ScRh2Si2 (I4/mmm), (103) surface, ending in Rh over Si by DFT-r2SCAN → isotropic surface stress f (tensile positive) 0.6 N/m